Task: estimate the r2SCAN+U result for CuZn2MnInO5 (R3m).
Answer: tensile modulus 101 GPa

Q: What does hybrid DFT (HSE06) give for Cs2AsTe3 (P21/c)?
A: The tensile modulus is 12.7 GPa, the shear modulus of elasticity is 5 GPa, the incompressibility is 10 GPa and the universal elastic anisotropy index A^U is 0.91.